{"formula": "SrCu2Ge", "sg": "R-3m", "xc": "DFT-PBEsol", "total magnetic moment per formula unit [μB]": 0.00}
{"formula": "TiCo2", "sg": "Pnma", "xc": "DFT (LDA)", "total magnetic moment per formula unit [μB]": 0.33}
{"formula": "HfSnB", "sg": "R-3m", "xc": "DFT-r2SCAN", "total spin moment per formula unit [μB]": 0.00}
{"formula": "HgPaCl4", "sg": "Imma", "xc": "r2SCAN+rVV10", "total magnetic moment [μB per formula unit]": 1.00}
{"formula": "CsHg3As2", "sg": "P-3m1", "xc": "DFT-r2SCAN", "magnetic moment per formula unit [μB]": 0.00}
{"formula": "Mg2HgZnTe4", "sg": "I-42m", "xc": "DFT-r2SCAN", "magnetic moment [μB per formula unit]": 0.00}
{"formula": "CaCr2F10", "sg": "C2", "xc": "r2SCAN+U", "total magnetic moment per formula unit [μB]": 0.00}
{"formula": "Cs2NaLaI6", "sg": "Fm-3m", "xc": "DFT-r2SCAN", "magnetic moment [μB/formula unit]": 0.00}